| crystal | symmetry | case | method | result |
|---|---|---|---|---|
| AgPd$_{4}$Y$_{5}$ | #123 | - | r2SCAN | energy above the hull (EAH) 29 meV per atom; E$_{coh}$ per atom 4.76 eV per atom; DOS at E$_{F}$ 0.60 per eV per atom; bare linear specific-heat coefficient γ$_{b}$ 14.2 mJ/(mol K²); mass density 7.42 g/cm³ |
| Ti2Ta3Mo4 | P-3m1 | - | r2SCAN | energy above the hull (EAH) 46 meV per atom; E$_{coh}$ per atom 6.31 eV per atom; DOS at E$_{F}$ 1.04 per eV per atom; bare linear specific-heat coefficient γ$_{b}$ 22.05 mJ/(mol K²); mass density 11.45 g/cm³; energy of formation including the spin-orbit interaction -0.120 eV per atom |
| Ca$_{2}$Ir$_{3}$PdSi$_{4}$ | #115 | - | r2SCAN | energy above the hull (EAH) 63 meV per atom; E$_{coh}$ per atom 5.74 eV per atom; DOS at E$_{F}$ 0.55 per eV per atom; bare linear specific-heat coefficient γ$_{b}$ 13.1 mJ/(mol K²); mass density 8.62 g/cm³; energy of formation including the spin-orbit interaction -0.900 eV per atom |
| DyRu4B4 | I41/acd | - | r2SCAN | energy above the hull (EAH) 0.0 meV per atom; DOS at E$_{F}$ 0.77 per eV per atom; bare linear specific-heat coefficient γ$_{b}$ 16.29 mJ/(mol K²); mass density 9.77 g/cm³ |
| BBiY$_{3}$ | #221 | - | r²SCAN+rVV10 | energy above the hull (EAH) 69 meV per atom; E$_{coh}$ per atom 4.98 eV per atom; DOS at E$_{F}$ 0.53 per eV per atom; bare linear specific-heat coefficient γ$_{b}$ 6.25 mJ/(mol K²); mass density 6.38 g/cm³; energy of formation including the spin-orbit interaction -0.579 eV per atom |
| MoNb$_{2}$Te$_{4}$ | #176 | - | PET-MAD, harmonic, at constant volume, on a structure that the potential relaxed and DFT didn't | constant-volume heat capacity C$_{V}$ at 298 K (MLIP, harmonic approximation) 166.6 J/(mol K) |
| VNiB | Pnma | double counting: fixed, bands: pbesol, kelvin: 600 | PBEsol+DMFT at 600 K with a fixed double counting | spectral weight on magnetic ions normalised to the total at the poorer edge of the DMFT energy gap, assigned 0 if there is no gap or a broad band sets it 0.00 %; electronic heat capacity coefficient by DMFT 1.5 mJ/(mol K²) |
| O$_{4}$SbSc | #65 | - | r2SCAN | softest optical mode frequency at q = 0 (negative if unstable) 122.9 cm⁻¹; direction-averaged CLTE at 300 K 3.625 ppm/°C; Grüneisen parameter at 300 K 0.808; constant-pressure heat capacity at 300 K 109.44 J/(mol K); entropy at 298.15 K 97.32 J/(mol K) |
| Ge$_{2}$VZr$_{2}$ | #127 | - | r2SCAN | energy above the hull (EAH) 55 meV per atom; E$_{coh}$ per atom 5.51 eV per atom; DOS at E$_{F}$ 0.57 per eV per atom; bare linear specific-heat coefficient γ$_{b}$ 6.70 mJ/(mol K²); mass density 7.01 g/cm³ |
| AgAu$_{4}$In | #12 | - | r2SCAN | energy above the hull (EAH) 16 meV per atom; E$_{coh}$ per atom 3.28 eV per atom; DOS at E$_{F}$ 0.29 per eV per atom; bare linear specific-heat coefficient γ$_{b}$ 4.08 mJ/(mol K²); mass density 15.48 g/cm³; energy of formation including the spin-orbit interaction -0.114 eV per atom |
| La2Te4SeS | Amm2 | - | r²SCAN+rVV10 | E$_{coh}$ per atom 4.49 eV per atom; DOS at E$_{F}$ 0.16 per eV per atom; bare linear specific-heat coefficient γ$_{b}$ 2.96 mJ/(mol K²); mass density 6.37 g/cm³; energy of formation including the spin-orbit interaction -1.458 eV per atom |
| Au$_{3}$Hf$_{4}$Mo | #123 | - | r2SCAN | energy above the hull (EAH) 81 meV per atom; E$_{coh}$ per atom 5.57 eV per atom; DOS at E$_{F}$ 0.79 per eV per atom; bare linear specific-heat coefficient γ$_{b}$ 14.88 mJ/(mol K²); mass density 15.21 g/cm³; energy of formation including the spin-orbit interaction -0.429 eV per atom |
| NbPo2 | R3m | - | r²SCAN+rVV10 | energy above the hull (EAH) 20 meV per atom; E$_{coh}$ per atom 4.12 eV per atom; DOS at E$_{F}$ 0.22 per eV per atom; bare linear specific-heat coefficient γ$_{b}$ 1.53 mJ/(mol K²); mass density 9.37 g/cm³; energy of formation including the spin-orbit interaction -0.131 eV per atom |
| pyrochlore Ho$_{2}$O$_{7}$Ti$_{2}$ | - | - | r2SCAN | entropy of lattice vibrations at 50 K 30 J/(mol K); entropy of lattice vibrations at 100 K 75 J/(mol K); entropy of lattice vibrations at 200 K 166 J/(mol K); entropy of lattice vibrations at 298 K 243 J/(mol K); entropy of lattice vibrations at 600 K 409 J/(mol K); entropy of lattice vibrations at 1000 K 543 J/(mol K) |
| TmMn4Al8 | I4/mmm | - | r2SCAN | energy above the hull (EAH) 0.0 meV per atom; DOS at E$_{F}$ 0.28 per eV per atom; bare linear specific-heat coefficient γ$_{b}$ 8.6 mJ/(mol K²); mass density 5.05 g/cm³; M$_{tot}$ (excl. 4f) 0.00 μB per formula unit |
| In$_{3}$Pt$_{2}$Y$_{3}$ | #189 | - | r2SCAN | energy above the hull (EAH) 20 meV per atom; E$_{coh}$ per atom 4.87 eV per atom; DOS at E$_{F}$ 0.55 per eV per atom; bare linear specific-heat coefficient γ$_{b}$ 10.40 mJ/(mol K²); mass density 8.92 g/cm³; energy of formation including the spin-orbit interaction -0.989 eV per atom |
| AlIr$_{4}$Nb$_{2}$Ti | #166 | - | PBEsol+DMFT | electronic specific-heat coefficient γ 15.984 mJ/(mol K²) |
| Ba$_{2}$O$_{7}$Si$_{2}$Zn | #15 | - | r2SCAN | constant-volume heat capacity (Cv, 50 K) 48 J/(mol K); constant-volume heat capacity (Cv, 100 K) 107 J/(mol K); constant-volume heat capacity (Cv, 200 K) 175 J/(mol K); constant-volume heat capacity (Cv, 298 K) 216 J/(mol K); constant-volume heat capacity (Cv, 600 K) 269 J/(mol K); constant-volume heat capacity (Cv, 1000 K) 287 J/(mol K) |
| TaV$_{2}$ | #65 | -0.8% axial strain in the [100] direction | PBEsol+DMFT | electronic specific-heat coefficient γ 14.790 mJ/(mol K²) |
| infinite-layer SrCuO2 | P4/mmm | +4.5% shear strain between [110] and [001] | PBEsol+DMFT | electronic specific-heat coefficient γ 2.752 mJ/(mol K²) |
| Al$_{4}$Co$_{2}$Ni$_{3}$ | #47 | - | PBEsol+DMFT | electronic specific-heat coefficient γ 118.89 mJ/(mol K²) |
| Fe$_{2}$Pd$_{7}$ | #69 | - | r2SCAN | energy above the hull (EAH) 0.0 meV per atom; E$_{coh}$ per atom 4.38 eV per atom; DOS at E$_{F}$ 0.51 per eV per atom; bare linear specific-heat coefficient γ$_{b}$ 10.71 mJ/(mol K²); mass density 10.9 g/cm³ |
| InMnSr$_{2}$Te$_{5}$ | #36 | - | r²SCAN+rVV10 | energy above the hull (EAH) 80 meV per atom; E$_{coh}$ per atom 3.58 eV per atom; DOS at E$_{F}$ 0.18 per eV per atom; bare linear specific-heat coefficient γ$_{b}$ 3.78 mJ/(mol K²); mass density 5.44 g/cm³; energy of formation including the spin-orbit interaction -1.076 eV per atom |
| C$_{2}$SiTi | #156 | - | PBEsol | softest optical mode frequency at q = 0 (negative if unstable) 201.1 cm⁻¹; direction-averaged CLTE at 300 K 2.158 ppm/°C; Grüneisen parameter at 300 K 0.476; constant-pressure heat capacity at 300 K 64.20 J/(mol K); entropy at 298.15 K 52.08 J/(mol K) |